Simulation summary

## hexagonal close-packed zinc, -2.4% biaxial strain in the (0001) plane
PBE results
average DOS within approximately ±0.2 eV of the Fermi level: 0.198 states/eV per atom
free-carrier plasma energy averaged over all directions: 9.033 eV
intraband plasma frequency ωp (E ∥ ab): 8.529 eV
intraband plasma energy for polarisation parallel to the c axis: 9.966 eV
(ρλ)_avg over directions: 9.454 10⁻¹⁶ Ω m²
product of resistivity and electron mean free path in the ab plane: 10.03 10⁻¹⁶ Ω m²
experiment: unstrained Zn (P63/mmc): plasma energy = 10.01 eV, plasma energy = 10 eV

## NbCl2F2 (Immm)
r²SCAN+D4 results
ρ: 3.42 g/cm³
ΔE vs. competing phases: -11 meV atom⁻¹